DFT results

* PbCdSn$_{2}$Sb$_{4}$ (I$\bar{4}$, No. 82): rev-vdW-DF2 cell volume V (16 atoms) 635.8 Å³
* Pt$_{2}$SnSi$_{2}$ (P6$_{3}$/mmc, No. 194): DFT (r2SCAN) volume of the unit cell (Z = 2) 176.3 Å³